DFT results

Formula	Symmetry	Functional	Absorption cross section per unit volume of a small sphere in water from 400 to 700 nm [μm²/μm³]	Absorption cross section per unit volume of a small sphere in water from 700 to 1350 nm [μm²/μm³]
SrSbAs	Pm	r2SCAN+rVV10	9.9	2.8
Mg2Zn	I4/mcm	r2SCAN	7.1	1.6
Pd5CuIn2	Pbam	r2SCAN	19	3.7
YHfNi2	P4/mmm	r2SCAN	19	8.0
Sc2Re3Al	P63/mmc	r2SCAN	11	4.7
Mg3Ag4Ga2	C2/m	r2SCAN	11	3.2
Pt7Zn12	Pbam	r2SCAN	20	6.7
Sn2Ge4Te7	R-3m	r2SCAN+rVV10	8.2	2.6
Zr2Pd2CuAgIn2	P-4m2	r2SCAN	15	5.7
Sc3Ni2In4	P-6	r2SCAN	13	4.1
Sr2CuAg	Amm2	r2SCAN	40	7.5
NbPt6Ag	P4/mmm	r2SCAN	8.3	2.9